DFT results

Formula; Symmetry; Case; Functional; Electron work function [eV]
Co1 Ni8; #139; (1 1 0) surface plane; r2SCAN+rVV10; 4.98
Nb21S8; I4/m; (310) surface, ending in Nb over Nb and Nb; r²SCAN; 3.54
Al3 Ba5 Ga2 Sn1; #187; (10-10) surface plane, terminated by a half layer of Ba, with Al beneath; r²SCAN; 2.19
C1 Dy3 Sn1; #221; (1 0 0) surface plane, DySn-terminated, with Dy₂C beneath; r²SCAN; 3.05
Ga7 La3 Pt4; #12; (1 0 0) surface plane; r2SCAN+rVV10; 3.40
Hf2In; I4/mmm; (101) surface, ending in Hf over In; r²SCAN; 3.38
Cu1 Ge1 P1 Se1; #160; (10-11) surface plane, terminated by a half layer of Cu, with P beneath; r²SCAN; 5.73
Ca1 Pd2 Sn4 Sr1; #38; (1 0 0) surface plane, terminated by a half layer of Sn, with Sn and SrPd beneath; r²SCAN; 4.41
Nb5 Ta2; #166; (0001) surface plane, 13.3 Å film; DFT-LDA; 3.71
Gd1 In1 Ni4; #216; (1 1 0) surface plane; r²SCAN; 3.98
Nb1 Ni1 Sn1; #216; (1 1 0) surface plane, 8.4 Å film; DFT-LDA; 4.70
B1 Fe4 Gd1; #191; (10-11) surface plane; r²SCAN; 3.53